crystal  symmetry  case  method  result
C₁₂H₁₈O₅  Pc, No. 7  -  r2SCAN+rVV10  electron DOS effective mass 7.5 mₑ; effective density of states for electrons at T = 300 K 5.2e+20 cm^-3; splitting between the lowest and second-lowest conduction bands 0.01 eV; hole mass 6.3 mₑ; hole DOS mass mdh 6.2 mₑ; 300 K effective density of valence-band states NV 3.9e+20 cm^-3
Fe(SO₄)₂  C2/m, No. 12  -  r2SCAN+U+rVV10  transport spin polarization Pt -100 %
Sc₂Fe₃Si₃  P4/nmm, No. 129  compare: mixture  DFT (LDA)  volume in the local-density approximation 13.74 A^3/atom; formation energy in the local density approximation -0.715 eV/atom; largest magnetic moment on any atom from DFT-LDA 0.00 μ_B
NpOsPN  P4/nmm  -  DFT (r2SCAN)  real relative permittivity (n² − k²) at 633 nm 2.6; dielectric loss factor ε″ at 633 nm wavelength 17